interface between HfO$_{2}$ and Ge
functional: r2SCAN
remark: a learned potential made the glass; this method failed its lab check
volumetric mass density of the gate dielectric: 8.912 g/cm3
high-frequency dielectric constant of the insulator: 4.128

interface between Y$_{0.7}$Hf$_{0.3}$O$_{1.65}$ and ML MoSe$_{2}$
functional: r2SCAN
remark: a learned potential made the glass; this method failed its lab check
volumetric mass density of the gate dielectric: 6.250 g/cm3
high-frequency dielectric constant of the insulator: 3.894

interface between Si$_{0.6}$Ca$_{0.4}$O$_{1.6}$ and GaP
functional: r2SCAN
remark: a learned potential made the glass; this method failed its lab check
volumetric mass density of the gate dielectric: 2.568 g/cm3
high-frequency dielectric constant of the insulator: 2.460

interface between La$_{0.9}$Ca$_{0.1}$O$_{1.45}$ and GaN
functional: r2SCAN
remark: a learned potential made the glass
volumetric mass density of the gate dielectric: 5.599 g/cm3
high-frequency dielectric constant of the insulator: 4.005

interface between Al$_{0.8}$Sr$_{0.2}$O$_{1.4}$ and 4H-SiC
functional: r2SCAN
remark: a learned potential made the glass
volumetric mass density of the gate dielectric: 3.07 g/cm3
high-frequency dielectric constant of the insulator: 2.59